With r²SCAN+rVV10, we obtain for tetragonal Bi2Cu2O4ScSe2 (space group #139) a field gradient Vzz (O) of -4.60 ×10²¹ V/m², a field gradient's asymmetry (O) of 0.99, a quadrupole coupling size (O) of 2.85 MHz, a highest NQR line (O) of 0.754 MHz, a field gradient Vzz (Se) of -3.49 ×10²¹ V/m² and a field gradient's asymmetry (Se) of 0.00.

Calculations on K2RhF6 (space group P-3m1) with r2SCAN yield a field gradient Vzz (F) of 16.5 ×10²¹ V/m² and a field gradient's asymmetry (F) of 0.20.